Simulation summary

Q: What does r²SCAN give for chalcopyrite ZnSnN2 (space group I-42d, no. 122)?
A: The Bader partial charge averaged over Zn sites is 1.11 e, the Bader partial charge averaged over Sn sites is 1.99 e and the Bader partial charge averaged over N sites is -1.55 e.